Simulation summary

Task: estimate the r²SCAN result for CaTiN2 [Pna21].
Answer: P_s 90.0 μC/cm², upper-bound estimate of the polarization reversal barrier E_b 51.8 meV per atom, upper bound on the polar well depth 51.8 meV per atom, intrinsic coercive field E_c (upper bound) 32.5 MV/cm and energy of the nonpolar reference structure relative to the polar phase 51.8 meV per atom

Q: What does r²SCAN give for BiInO3 [#161]?
A: The P_s is 107 μC/cm², the upper-bound estimate of the polarization reversal barrier E_b is 115 meV per atom, the upper bound on the polar well depth is 115 meV per atom, the intrinsic coercive field E_c (upper bound) is 17.9 MV/cm and the energy of the nonpolar reference structure relative to the polar phase is 115 meV per atom.

Task: estimate the r²SCAN result for ferroelectric RDP (RbH2PO4).
Answer: P_s 6.1 μC/cm², upper-bound estimate of the polarization reversal barrier E_b 10.2 meV per atom, upper bound on the polar well depth 10.2 meV per atom, intrinsic coercive field E_c (upper bound) 29.7 MV/cm and energy of the nonpolar reference structure relative to the polar phase 10.2 meV per atom
In the lab, it shows a spontaneous polarisation of 5.6 μC/cm² (below Curie temperature).

Q: What does r²SCAN give for Sr2Al2O5 [Ima2]?
A: The P_s is 2.6 μC/cm², the upper-bound estimate of the polarization reversal barrier E_b is 5.2 meV per atom, the upper bound on the polar well depth is 5.2 meV per atom, the intrinsic coercive field E_c (upper bound) is 40.7 MV/cm and the energy of the nonpolar reference structure relative to the polar phase is 5.2 meV per atom.

Task: estimate the r²SCAN result for KHC4O4Cl2 [P1].
Answer: P_s 4.7 μC/cm², upper-bound estimate of the polarization reversal barrier E_b 0.9 meV per atom, upper bound on the polar well depth 0.9 meV per atom, intrinsic coercive field E_c (upper bound) 3.2 MV/cm and energy of the nonpolar reference structure relative to the polar phase 0.9 meV per atom

Task: estimate the r²SCAN result for AgCrS2 [R3m].
Answer: P_s 13.7 μC/cm², upper bound on the polar well depth -14.4 meV per atom, intrinsic coercive field E_c (upper bound) 114 MV/cm and energy of the nonpolar reference structure relative to the polar phase -14.4 meV per atom

Task: estimate the r²SCAN result for ordered Mg0.75Hg0.25S [#31].
Answer: P_s 55.0 μC/cm², upper-bound estimate of the polarization reversal barrier E_b 73.2 meV per atom, upper bound on the polar well depth 73.2 meV per atom, intrinsic coercive field E_c (upper bound) 25.4 MV/cm and energy of the nonpolar reference structure relative to the polar phase 73.2 meV per atom

Q: What does r²SCAN give for La3AlO6 [#36]?
A: The P_s is 26.8 μC/cm², the upper-bound estimate of the polarization reversal barrier E_b is 43.3 meV per atom, the upper bound on the polar well depth is 30.9 meV per atom, the intrinsic coercive field E_c (upper bound) is 49.0 MV/cm and the energy of the nonpolar reference structure relative to the polar phase is 30.9 meV per atom.